DFT results

r2SCAN+rVV10 predicts that the magnesium scandium sulfide Mg2ScS3 (space group P63/mmc) has a cell volume (Z = 4) of 422.6 Å³.